First-principles data

Within DFT-r2SCAN, ZnMo2O4 [Fd-3m] is found to have a mean combined spin moment of each Mo atom and the polarization it induces of 2.5 μ_B.
monoclinic Sr$_{2}$DyMoO$_{6}$ [P2$_{1}$/c] was studied in r²SCAN+U, where its mean combined spin moment of each Mo atom and the polarization it induces equals 1 μ_B.